Simulation summary

We ran SevenNet-0 (machine-learned potential) on Mg₂In₃ (R-3m, #166) and found that its volume of the conventional unit cell (hexagonal axes) is 373.3 Å³ and its number of formula units Z is 3.

We ran r²SCAN on YZnGe (P6₃/mmc, #194) and found that its conventional cell volume is 241.7 Å³ and its number of atoms in the cell is 12.